We ran r²SCAN on KLaO$_{3}$Pd (C2/m, No. 12) (at 300 K) and found that its cubic force at classical thermal amplitudes (% of harmonic) is 19, its Γ$_{4ph}$ as a percentage of Γ$_{total}$ for heat-carrying phonons is 9 and its coherences' conductivity κ$_{C}$ as a percentage of total lattice thermal conductivity is 8.